| Crystal | Symmetry | Method | Oxygen evolution overpotential η [V] | Gibbs free energy change for converting adsorbed OH to adsorbed O [eV] | Gibbs free energy of OH adsorption [eV] | Absolute deviation of ΔG_O − ΔG_OH from 1.6 eV [eV] |
|---|---|---|---|---|---|---|
| Mn2O3 | R-3 | r²SCAN+U | 0.77 | 2.00 | 1.01 | 0.40 |